When rhombohedral Tl5BiF8 [R-3m] is calculated with DFT (r2SCAN), the unit cell volume (hexagonal axes, 42 atoms) is 1024 Å³.
When trigonal CaAl2H2 [P-3m1] is calculated with DFT (r2SCAN), the unit cell volume (5 atoms) is 76.70 Å³.
When hexagonal tantalum diboride is calculated with hybrid DFT (HSE06), the unit cell volume is 27.18 Å³ and the number of atoms in the cell is 3.
When monoclinic LuGeO3Cl [C2/m] is calculated with hybrid DFT (HSE06), the cell volume V is 336.7 Å³ and the number of atoms in the cell is 24.
When orthorhombic vanadium dioxide [Pnma] is calculated with PET-OMat-S (machine-learned potential) (remark: doubtful: it relaxed to a cell whose proportions differ from the given one's by over 8%), the unit cell volume is 199.1 Å³ and the number of atoms in the cell is 12.
We ran DFT (r2SCAN) on Y2WC2Se2 [I4/mmm] and found that its unit cell volume (Z = 2) is 252.8 Å³ and its volume per atom is 18.06 Å³.
When cubic silver orthovanadate [P-43n] is calculated with DFT (r2SCAN), the unit cell volume is 227.2 Å³, the number of formula units Z is 2 and the volume per atom is 14.20 Å³.
When W4TcP5 [C2] is calculated with DFT (r2SCAN), the conventional cell volume is 286.8 Å³ and the number of atoms in the cell is 20.
When hexagonal Ta9Co2S6 [P-62m] is calculated with revPBE, the volume of the conventional unit cell is 310.3 Å³ and the number of atoms in the cell is 17.
We ran DFT (PBEsol) on MoP [P-6m2] and found that its volume of the conventional unit cell is 28.34 Å³ and its number of atoms in the cell is 2.
We ran hybrid DFT (HSE06) on RuIrCo2Zn12 [Fmm2] and found that its cell volume V is 854.0 Å³ and its number of atoms in the cell is 64.
We ran PET-OMAD-S+D3(BJ) (machine-learned potential) on moschelite (mercurous iodide) [I4/mmm] and found that its volume of the conventional unit cell (8 atoms) is 250.3 Å³.
We ran Stillinger-Weber (force field) on monoclinic Hg5SeTe4 [Cm] and found that its unit cell volume is 650.6 Å³ and its number of formula units Z is 2.
When Cu2BeSiTe4 [I-42m] is calculated with DFT (r2SCAN), the unit cell volume (16 atoms) is 401.3 Å³.
We ran DFT (r2SCAN) on AgLiTa2S6 [Cmmm] and found that its unit cell volume (20 atoms) is 401.9 Å³.
When Cd2Si2As3P [C2] is calculated with B3LYP, the volume of the unit cell is 388.3 Å³ and the number of formula units Z is 2.